Crystal & Space group & Theory & Result \\
\hline
Sr2MnTiO6 & P63/mmc & r2SCAN meta-GGA & cell volume V 469.2 Å³; number of formula units Z 4; volume per atom 11.73 Å³ \\
GaCdSbTe & R3m & DFT (PBEsol) & volume of the unit cell (hexagonal axes) 374.9 Å³; number of atoms in the cell 12 \\
AlGa$_{2}$InO$_{6}$ & R3 & SevenNet-0 (machine-learned potential) & unit cell volume (hexagonal axes) 312.1 Å³; number of atoms in the cell 30 \\
Pb2O(SO4) & C2/m & r2SCAN meta-GGA & unit cell volume (Z = 4) 503.0 Å³; volume per atom 15.72 Å³ \\
Ga$_{4}$PAs$_{2}$Sb & P$\bar{4}$2m & PET-OMat-S (machine-learned potential) & cell volume 196.4 Å³; number of formula units Z 1 \\
Ga$_{4}$Pt$_{4}$K & I422 & r2SCAN meta-GGA & volume of the unit cell (Z = 2) 357.3 Å³; volume per atom 19.85 Å³ \\
Al$_{5}$AgS$_{8}$ & F$\bar{4}$3m & r2SCAN meta-GGA & unit cell volume 1037 Å³; number of formula units Z 4 \\
PdPt$_{2}$Fe$_{3}$ & P2/m & PET-OMat-S (machine-learned potential) & volume of the conventional unit cell 77.76 Å³; number of formula units Z 1; volume per atom 12.96 Å³ \\
MnCd$_{3}$Se$_{4}$ & P$\bar{4}$3m & r2SCAN+rVV10 & volume of the conventional unit cell (8 atoms) 219.9 Å³; volume per atom 27.49 Å³ \\
MoSiC$_{2}$ & P$\bar{4}$m2 & r2SCAN meta-GGA & unit cell volume 46.96 Å³; number of atoms in the cell 4 \\
In$_{8}$Hf$_{2}$C & R$\bar{3}$m & r2SCAN meta-GGA & unit cell volume (hexagonal axes, 33 atoms) 760.0 Å³ \\
HgAg$_{2}$SiS$_{2}$Se$_{2}$ & Fmm2 & r2SCAN+D3(BJ) & unit cell volume 757.6 Å³; number of formula units Z 4 \\